crystal & space group & system & functional & remark & result \\
\hline
Li$_2$RbAsI$_6$ & R$\bar{3}$, rhombohedral & - & r2SCAN+rVV10 & - & energy above the hull (EAH) 39 meV/atom; E$_{coh}$ 2.53 eV atom⁻¹; density 3.97 g/cm³; formation energy per atom including spin-orbit coupling -0.929 eV atom⁻¹ \\
LaF$_3$ (lanthanum trifluoride) & P$\bar{3}$c1, trigonal & - & DFT (r2SCAN) & - & basal-plane hole effective mass 7.9 m_0; hole effective mass along c 1.0 m_0 \\
Sr$_2$P$_3$ & Pnna, orthorhombic & - & DFT (r2SCAN) & - & (ρλ)_max (worst transport axis) 289 ×10⁻¹⁶ Ω m² \\
Z phase (CrTaN) & - & - & HSE12s & without LO-TO splitting & top zone-centre optical mode 624 cm^-1 \\
ordered Ag$_2$Te$_{0.5}$S$_{2.5}$ & I4/m, tetragonal & - & DFT-PBEsol & - & E$_f$ -0.03 eV atom⁻¹ \\
CuAuRb$_2$Te$_2$ (100) surface & C2/m, monoclinic & 8.0 Å thick & HSE06+BSE & - & E$_b$^exc of the direct-exciton ground state 1.006 eV; optical gap (lowest bright exciton) 1.319 eV \\
KNa3Li4(O2)4 & P-3m1 & (10-13) surface & DFT (r2SCAN) & - & surface energy γ 0.72 J/m2 \\
LaCaSr$_{14}$ & P4/mmm, tetragonal & - & DFT (r2SCAN) & - & E$_{coh}$ 1.91 eV atom⁻¹; density 2.66 g/cm³ \\
OsHo$_2$Ge$_2$ & C2/m, monoclinic & - & DFT (r2SCAN) & - & ω$_p$ 1.9 eV; Fermi velocity v$_F$ (rms) 0.22 ×10⁶ m/s; ω$_{log}$ 12 meV; λ-weighted rms phonon frequency √⟨ω²⟩ 15 meV; product λ⟨ω²⟩ of electron-phonon coupling strength and mean-square phonon energy 110 meV²; median phonon energy weighted by α²F(ω)/ω 11 meV \\
SnZnZr$_6$ & Pm$\bar{3}$, cubic & - & DFT (r2SCAN) & - & density of states at the Fermi level with spin-orbit coupling 1.02 per eV per atom \\
Hf4Mo & R-3m & - & hybrid DFT (HSE06) & doubtful: it includes the strain energy of another functional's geometry & E$_f$ 0.06 eV atom⁻¹ \\
BaPd4Al8 & I4/mmm & - & DFT (r2SCAN) & - & bulk modulus 112 GPa \\
In$_2$GeTe$_4$ & I$\bar{4}$2m, tetragonal & electron transport & r2SCAN + spin-orbit coupling & The undoped crystal's own electrons and holes change the coefficient by 10 μV/K or more up to 10¹⁹ per cm³ at 300 K, up to 10²⁰ at 600 K and up to 10²⁰ at 900 K, and the second set's often at heavier doping and lower temperature too. Those values hang on the gap, and on giving electrons and holes the same relaxation time. r2SCAN usually makes a gap too narrow. HSE06 gives these bands a gap of 0.29 eV & highest power factor normalised by the relaxation time at 600 K with a Seebeck coefficient of magnitude no less than 100 microvolts per K 19 ×10¹⁰ W/(m K² s) \\
InZnPdBa & R3m, rhombohedral & - & PET-OMAD-S (machine-learned potential) & - & minimum optical phonon frequency ω$_{min}$ at the Γ point (imaginary modes negative) 62.37 cm^-1 \\
BeCd$_3$S$_4$ & I$\bar{4}$2m, tetragonal & at 300 kelvin & DFT (r2SCAN) & - & a-axis lattice thermal conductivity of a single 100 nm grain 3.1 W/mK; intragranular κ$_{lat}$ along the b axis (grain size 100 nm) 3.1 W/mK; grain-interior phonon thermal conductivity parallel to c at 100 nm grain size 2.5 W/mK \\
V$_2$Bi$_4$O$_{11}$ & P2/c, monoclinic & - & DFT (r2SCAN) & - & number of electrons in occupied 6s states per Bi atom 1.8; bismuth 6s band centre (filled states only, valence band top at zero) -8.14 eV; number of electrons in occupied 6p states per Bi atom 1.3; bismuth 6p band centre (filled states only, valence band top at zero) -3.74 eV; number of electrons in occupied 3d states per V atom 2.9; vanadium 3d band centre (filled states only, valence band top at zero) -3.69 eV \\
Ni$_2$Si(100)/GdNbO$_4$(010) stack & - & - & r2SCAN+rVV10 & - & smallest cross-interface atomic separation 1.87 angstrom; interface dipole 0.52 eV \\
ordered Mg$_{0.5}$Zn$_{0.5}$Sc & P4mm, tetragonal & - & WC & - & V/N 20.5 Å³ per atom \\
BiAlPd$_2$Hf$_2$ & I$\bar{4}$2d, tetragonal & - & DFT (r2SCAN) & - & V/N 20.9 Å³ per atom \\
Cu$_4$PdSr & P$\bar{6}$m2, hexagonal & - & DFT-PBEsol & - & V/N 15.9 Å³ per atom \\
Cr$_2$AgYO$_8$ & I$\bar{4}$m2, tetragonal & - & r2SCAN+U & - & magnetic moment per atom 0.00 μB per atom \\
ThLi$_2$K$_2$Se$_4$ & C2/m, monoclinic & - & r2SCAN+rVV10 shifted to the HSE06 gap & - & refractive index at 589 nm at 10° to the c axis 2.28; n(589 nm) at 11° from the a axis 2.34; index of refraction for b-polarized light (589 nm) 2.39 \\
Ce2AlVO6 & P21/c & - & r2SCAN+U & - & V/N 11.4 Å³ per atom \\
Cu$_2$NaRbF$_6$ & Pmmm, orthorhombic & - & r2SCAN+U & - & average volume of rubidium atoms by Bader partitioning 21.4 Å³; average volume of sodium atoms by Bader partitioning 9.7 Å³; average volume of copper atoms by Bader partitioning 8.5 Å³; average volume of fluorine atoms by Bader partitioning 13.7 Å³ \\
Fe$_5$Mn$_3$ & Pmm2, orthorhombic & - & DFT (r2SCAN) & - & V/N 12.3 Å³ per atom \\
Hf3AlAs & Cmcm & - & r2SCAN+SOC & doubtful: it includes the strain energy of another functional's geometry & E$_f$ -0.51 eV atom⁻¹ \\
Ca5MnS6 & C2/m & - & DFT (r2SCAN) & - & mass-specific isochoric heat capacity at 298 K 0.617 J/g·K \\
LaYRu & P21/c & - & DFT (r2SCAN) & - & unscreened Drude ħω_p 1.74 eV; minimum principal-axis bare plasma energy ħω_p,min 1.57 eV; lowest plasmon frequency 11.05 eV; opaque-surface solar absorptance α$_{sol}$ 46 %; T$_{vis}$ of a 10 nm film 24 %; hyperbolic bandwidth 0.00 eV \\
AlInCu$_2$Se$_2$S$_2$ (01$\bar{1}$) surface & P1, triclinic & - & r2SCAN+rVV10 & - & surface energy γ 0.64 J/m2 \\
amorphous Ta$_{0.9}$Y$_{0.1}$O$_{2.4}$/WS$_2$ monolayer & - & - & r2SCAN with hybrid band edges & a learned potential made the glass; this method failed its lab check & conduction-band offset ΔE$_c$ (barrier for electrons) 0.688 eV; valence-band offset ΔE$_v$ (barrier for holes) 2.789 eV \\
Li3YAs2 & P-3m1 & - & DFT (r2SCAN) & - & E$_f$ -1.16 eV atom⁻¹ \\
BaAl$_2$S$_4$ (barium thioaluminate) & I422, tetragonal & at 600 kelvin & r2SCAN+rVV10 & - & lattice thermal conductivity along the a axis 1.3 W/mK; lattice thermal conductivity along [010] 1.3 W/mK; lattice part of the thermal conductivity along c 4.8 W/mK \\